[optB86b-vdW] TaSb₂ (tantalum diantimonide) (space group C2/m): unit cell volume (12 atoms) = 271.4 Å³
[WC] cubic perovskite strontium zirconate: volume of the conventional unit cell (Z = 1) = 70.72 Å³
[r2SCAN meta-GGA] Mg₂Cu₃Zn (space group R3̄m): unit-cell volume (hexagonal axes) = 259.7 Å³, number of formula units Z = 3
[TPSS] Ga₃Al₂P₄As (space group R3m): unit cell volume (hexagonal axes) = 634.3 Å³, number of atoms in the cell = 30
[MACE-MPA-0 (machine-learned potential)] Ni₂CuSn (space group P4/mmm): unit cell volume (4 atoms) = 53.34 Å³, volume per atom = 13.34 Å³
[HSE06 hybrid DFT] Cs₂TaSI₅ (space group I4mm): conventional cell volume = 797.6 Å³, number of formula units Z = 2
[HSE06 hybrid DFT] Ti2Pt2NiCuAl2 (space group P-4m2): unit cell volume (Z = 1) = 112.5 Å³, volume per atom = 14.07 Å³
[r2SCAN meta-GGA] AgAlSiTeSe₃ (space group P1): unit cell volume = 184.8 Å³, number of atoms in the cell = 7